wurtzite boron phosphide by r²SCAN+rVV10 => unit cell volume (Z = 2) 46.52 Å³
Pt₆FeCr (P4/mmm, no. 123) by r2SCAN => unit cell volume (Z = 1) 118.4 Å³
Fe3Co3Ni4 (P3m1) by r2SCAN => unit cell volume 110.1 Å³, number of formula units Z 1, volume per atom 11.01 Å³
Zn₂CuMn (P4/mmm, no. 123) by PBE => unit cell volume 53.04 Å³, number of formula units Z 1
Ru₂MoW (Pmm2, no. 25) by r2SCAN => unit cell volume 58.56 Å³, number of atoms in the cell 4
NiHg (Pm3̄m, no. 221) by vdW-DF3-opt2 => unit cell volume 29.95 Å³, number of formula units Z 1
W₃CrTa₄N₄ (I4mm, no. 107) by HSE06 => unit cell volume (Z = 2) 287.6 Å³
Na3MgAs (P4/nmm) by r2SCAN => unit cell volume 291.6 Å³, number of formula units Z 2
InScRb₂O₄ (P2/m, no. 10) by r2SCAN => unit cell volume (8 atoms) 120.9 Å³, volume per atom 15.11 Å³
AuYbAs (P6₃/mmc, no. 194) by r2SCAN => unit cell volume (6 atoms) 130.1 Å³
sodium auride (NaAu) (R3̄m, no. 166) by r2SCAN => unit cell volume (hexagonal axes) 383.4 Å³, number of formula units Z 9
Si₇Ge₅P₁₆ (P1, no. 1) by PET-MAD-S 1.6 (machine-learned potential) => unit cell volume 596.3 Å³, number of atoms in the cell 28